DFT results

crystal & symmetry & system & theory & result \\
\hline
Ni2CuZn6 & P-3m1 & - & r2SCAN & electrons per atom (filled shells, Ni 3d) 9.1; band centre from the Fermi level (filled shells, Ni 3d) -1.71 eV; electrons per atom (filled shells, Cu 3d) 9.8; band centre from the Fermi level (filled shells, Cu 3d) -3.46 eV; electrons per atom (filled shells, Zn 3d) 10; band centre from the Fermi level (filled shells, Zn 3d) -7.75 eV \\
MoNiSi & Pnma & (100) surface, 11.9 Å film & r2SCAN & mean distance to the nearest neighbour 2.349 Å; distance between the film's outermost nuclei 11.60 Å; shortest distance between two atoms 2.194 Å \\
tetragonal BeCN$_{2}$ & I$\bar{4}$2d & Be self-interstitial (Be$_\text{i}$) & r2SCAN with HSE06 band edges & emission width at 300 K (hole capture at charge +1) 1.12 eV \\
monoclinic B$_{2}$TeO$_{5}$ & C2/c & - & r2SCAN+rVV10 & elastic constant (C44) 29.0 GPa; elastic constant (C55) 16.7 GPa; elastic constant (C66) 14.2 GPa; elastic constant (C15) 3.8 GPa; elastic constant (C25) 2.9 GPa; elastic constant (C35) 3.3 GPa \\